Calculated properties

When InGeP [P3m1] is calculated with PBEsol+D3(BJ), the unit cell volume (Z = 2) is 143.5 Å³ and the volume per atom is 23.91 Å³.
When InNbO3 [Cc] is calculated with DFT-r2SCAN, the unit cell volume is 1205 Å³, the number of formula units Z is 16 and the volume per atom is 15.06 Å³.
We ran r2SCAN+U on Sr2NiTiO6 [Fm-3m] and found that its unit cell volume is 446.8 Å³, its number of formula units Z is 4 and its volume per atom is 11.17 Å³.
When NaTl-type LiCd [Fd-3m] is calculated with PW91, the volume of the unit cell is 304.3 Å³ and the number of atoms in the cell is 16.
When ZnZrO2Se [P4/mmm] is calculated with MACE-MPA-0 (machine-learned potential), the unit cell volume is 93.31 Å³, the number of atoms in the cell is 5 and the volume per atom is 18.66 Å³.
When RbBrF6 [R-3m] is calculated with DFT-PBEsol, the unit cell volume (hexagonal axes, Z = 3) is 407.1 Å³.
We ran DFT-r2SCAN on NdBi2O4I [P4/mmm] and found that its unit cell volume is 154.2 Å³, its number of formula units Z is 1 and its volume per atom is 19.27 Å³.
We ran r2SCAN+rVV10 on 3R-TaS2 [R3m] and found that its unit cell volume (hexagonal axes, Z = 3) is 176.8 Å³ and its volume per atom is 19.65 Å³.
When HoRhIrSi2 [P4/nmm] is calculated with DFT-PBEsol, the conventional cell volume (Z = 2) is 159.4 Å³.
We ran PET-MAD-S 1.6 (machine-learned potential) on Na2Nb3S6 [R32] and found that its unit cell volume (hexagonal axes, Z = 6) is 1297 Å³ and its volume per atom is 19.65 Å³.
When Sr9LaNi5O20 [I4] is calculated with r2SCAN+U, the volume of the conventional unit cell is 898.8 Å³, the number of formula units Z is 2 and the volume per atom is 12.84 Å³.
When VNbO4 [Cmmm] is calculated with MACE-MPA-0 (machine-learned potential), the unit cell volume is 139.7 Å³ and the number of formula units Z is 2.
When CaGaC3 [R-3m] is calculated with DFT-r2SCAN, the unit-cell volume (hexagonal axes) is 416.7 Å³ and the number of formula units Z is 6.
We ran DFT-PBEsol on Ag2GaInO4 [P-3m1] and found that its volume of the unit cell is 106.1 Å³ and its number of formula units Z is 1.
When AcCl3 [P6_3/m] is calculated with r2SCAN+rVV10, the volume of the unit cell (8 atoms) is 228.6 Å³.
We ran DFT-PBEsol on Cd4MgS3Te2 [Cm] and found that its cell volume is 558.5 Å³ and its number of atoms in the cell is 20.
When Hg(NH2)Cl [Pmma] is calculated with r2SCAN+rVV10, the volume of the unit cell (10 atoms) is 149.4 Å³ and the volume per atom is 14.94 Å³.
We ran DFT-r2SCAN on Ti2CoNi [Amm2] and found that its cell volume is 211.1 Å³, its number of atoms in the cell is 16 and its volume per atom is 13.19 Å³.
We ran r2SCAN+U on Sr4NiTaO8 [P4/nmm] and found that its volume of the conventional unit cell is 387.8 Å³ and its number of formula units Z is 2.
When β-PbF2 is calculated with r2SCAN+rVV10, the conventional cell volume (Z = 4) is 204.8 Å³.
We ran DFT-PBEsol on ScAgTiS4 [Imma] and found that its volume of the unit cell (28 atoms) is 557.0 Å³.
When T2-MgAl2C2 [P-3m1] is calculated with DFT-r2SCAN, the volume of the unit cell (Z = 1) is 57.00 Å³ and the volume per atom is 11.40 Å³.
We ran DFT-PBEsol on Ru6In5Sn [Cmmm] and found that its volume of the conventional unit cell (24 atoms) is 388.4 Å³.
We ran DFT-PBEsol on VMo5 [Cmmm] and found that its cell volume is 179.0 Å³ and its number of formula units Z is 2.
When Si6GeC5 [P31m] is calculated with mBEEF, the cell volume (12 atoms) is 139.7 Å³.
When Hf2Zr2CuHg [P4/mmm] is calculated with DFT-r2SCAN, the volume of the unit cell is 122.2 Å³ and the number of formula units Z is 1.
When NbWC [P3m1] is calculated with DFT-PBEsol, the volume of the unit cell is 39.01 Å³ and the number of atoms in the cell is 3.
We ran DFT-r2SCAN on TcMnAs [Ama2] and found that its unit cell volume (Z = 12) is 532.8 Å³ and its volume per atom is 14.80 Å³.
We ran DFT-PBEsol on Al6AsSb5 [Pmm2] and found that its conventional cell volume (12 atoms) is 336.5 Å³ and its volume per atom is 28.04 Å³.
We ran MEAM (force field) on MnNi15 [Pm-3m] and found that its cell volume is 176.3 Å³ and its number of atoms in the cell is 16.
We ran Stillinger-Weber (force field) on ordered Cd0.75Hg0.25Te [P-43m] and found that its cell volume is 271.3 Å³, its number of atoms in the cell is 8 and its volume per atom is 33.91 Å³.
We ran PET-OMat-S (machine-learned potential) on InAl3N4 [Pm] and found that its unit cell volume is 94.85 Å³, its number of formula units Z is 1 and its volume per atom is 11.86 Å³.